1. trigonal MgZnO$_{2}$ [P3m1], neutral interstitial hydrogen atom, 36-atom cell, from the pure elements: r2SCAN (remark: doubtful: it includes the strain energy of another functional's geometry) formation enthalpy 1.75 eV
2. defect chalcopyrite zinc gallium sulfide [I-4], neutral vacant zinc site, 35-atom cell, from the pure elements: PET-OMat-S (machine-learned potential) formation enthalpy 3.92 eV
3. cubic VNiSi [F-43m], neutral vanadium self-interstitial, 24-atom cell, from the pure elements: PBE formation enthalpy 0.40 eV
4. monoclinic Hf$_{2}$Sn$_{2}$S$_{7}$Se [Cm], neutral tin-on-hafnium antisite, 24-atom cell, from the pure elements: MACE-MPA-0 (machine-learned potential) formation enthalpy 3.37 eV
5. Nb$_{2}$CSn MAX phase, neutral vacant tin site, 32-atom cell, from the pure elements: PBEsol formation enthalpy 1.88 eV
6. triclinic InGa$_{5}$As$_{2}$Sb$_{4}$ [P1], neutral arsenic-on-antimony antisite (site 1 of 4), 24-atom cell, from the pure elements: PBEsol (remark: doubtful: it includes the strain energy of another functional's geometry) formation enthalpy -0.07 eV
7. Ga2SeS, neutral Se-on-Ga antisite (next to 1 Ga, 1 S and 2 Se) in a sheet, 36-atom cell, from the pure elements: PBE formation enthalpy 2.80 eV
8. MgAg2 [C2/m], neutral Ag vacancy (site 2 of 3), 36-atom cell, Ag-rich: PET-MAD-S 1.6 (machine-learned potential) formation enthalpy 0.96 eV
9. monoclinic In$_{4}$AlAs$_{5}$ [Cm], neutral vacant indium site (site 1 of 4), 30-atom cell, from the pure elements: r2SCAN (remark: doubtful) formation enthalpy 3.83 eV
10. Mo3ReS8 [Pmm2], neutral S vacancy (site 4 of 4), 24-atom cell, from the pure elements: optB88-vdW formation enthalpy 2.11 eV
11. rhombohedral ScBi$_{2}$FeO$_{6}$ [R3], neutral vacant bismuth site (site 2 of 2), 30-atom cell, from the pure elements: WC (remark: not the ground state; doubtful: it includes the strain energy of another functional's geometry) formation enthalpy 3.57 eV
12. orthorhombic HfTiSi$_{4}$ [Amm2], neutral vacant silicon site (site 1 of 4), 30-atom cell, from the pure elements: PBE formation enthalpy 0.73 eV
13. ScAlN2 [P4/mmm], neutral N vacancy (next to 2 Al and 4 Sc), 32-atom cell, from the pure elements: PBEsol formation enthalpy 3.65 eV
14. trigonal zinc silicon nitride [P3m1], neutral silicon self-interstitial, 36-atom cell, from the pure elements: PBE formation enthalpy 3.47 eV
15. rhombohedral titanium cobalt antimonide [R3m], neutral cobalt-on-antimony antisite, under -2% of biaxial strain in the (111) plane (on the ordered crystal's own axes), 24-atom cell, from the pure elements: PW91 (remark: doubtful: it includes the strain energy of another functional's geometry) formation enthalpy 3.22 eV
16. rhombohedral GaBAs$_{2}$ [R3m], neutral arsenic-on-boron antisite, 28-atom cell, from the pure elements: r2SCAN formation enthalpy 0.79 eV
17. monoclinic Al$_{6}$N$_{5}$P [Cm], neutral vacant aluminum site (site 2 of 6), 36-atom cell, from the pure elements: PET-OMat-S (machine-learned potential) formation enthalpy 1.70 eV
18. rhombohedral GaAlP$_{2}$ [R3m], neutral aluminum-on-phosphorus antisite (next to 1 Al and 3 Ga), 28-atom cell, from the pure elements: PET-OMat-S+D3(BJ) (machine-learned potential) formation enthalpy 3.40 eV
19. orthorhombic Mg$_{3}$ZnF$_{8}$ [Immm], neutral vacant fluorine site (site 1 of 3), 36-atom cell, from the pure elements: SevenNet-l3i5+D3(BJ) (machine-learned potential) formation enthalpy 6.70 eV
20. monoclinic CdMnTe$_{2}$ [Cm], neutral tellurium self-interstitial, 32-atom cell, from the pure elements: r2SCAN (remark: doubtful: it includes the strain energy of another functional's geometry) formation enthalpy 2.29 eV
21. HfZr2TiO8 [I-4], neutral O vacancy (4-fold site), 24-atom cell, from the pure elements: RPBE (remark: doubtful: it includes the strain energy of another functional's geometry) formation enthalpy 5.11 eV
22. orthorhombic SiGe [Pmna], neutral germanium self-interstitial, under -3% of biaxial strain in the (001) plane, 32-atom cell, Ge-rich: PBEsol formation enthalpy 3.18 eV
23. InGa3Te4 [P3m1], neutral Te interstitial, 32-atom cell, from the pure elements: rev-vdW-DF2 (remark: doubtful: it includes the strain energy of another functional's geometry) formation enthalpy 1.37 eV
24. hexagonal MgY [P-6m2], neutral vacant yttrium site (next to 3 Mg and 9 Y), 24-atom cell, Mg-rich: r2SCAN formation enthalpy 0.88 eV